Calculated properties

Calculations on MgSn3As2Br2 [R3m] with r2SCAN+rVV10 yield a total magnetic moment per formula unit of 0.00 μB.